Calculated properties

When VPd3Se4 [P-43m] is calculated with HSE06, the energy of formation is -0.53 eV/atom.
We ran PBE on tetragonal TlInSe2 [I4/mcm, tetragonal] and found that its energy of formation is -0.53 eV/atom.
When orthorhombic Ti4GaN2 [Cmcm, orthorhombic] is calculated with r2SCAN, the energy of formation is -1.38 eV/atom.
We ran mBEEF on cubic SrAu4Sb [F-43m, cubic] and found that its energy of formation is -0.47 eV/atom.